Simulation summary

- Zr-V-Mn compound Zr4V3Mn5 [Amm2]: r2SCAN N(EF) 0.69 per eV per atom
- Hf-Rh-Zn compound Hf6RhZn5 [Immm]: r2SCAN N(EF) 0.48 per eV per atom
- Ta-Pt compound Ta5Pt3 [Cmmm]: r2SCAN N(EF) 0.73 per eV per atom
- UFeGeN [P4/nmm]: r2SCAN N(EF) 0.80 per eV per atom
- Mg6AgZn5 [Cmmm]: r2SCAN N(EF) 0.28 per eV per atom
- Li-Rh-In compound LiRh4In3 [I4/mmm]: r2SCAN N(EF) 0.33 per eV per atom
- Ca4MgAu5 [P4/mmm]: r2SCAN N(EF) 0.60 per eV per atom
- strontium calcium ruthenium germanide (SrCaRu2Ge2) [P4mm]: r2SCAN N(EF) 0.29 per eV per atom
- La2RhCu3As4 [P-4m2]: r2SCAN N(EF) 0.50 per eV per atom
- Sr2Pt6SiB [R-3m]: r2SCAN N(EF) 0.21 per eV per atom
- Au-Al-Sn compound Au2AlSn2 [Cmc2_1]: r2SCAN N(EF) 0.27 per eV per atom
- Cu-Au-Zn compound Cu2Au3Zn3 [P-62m]: r2SCAN N(EF) 0.27 per eV per atom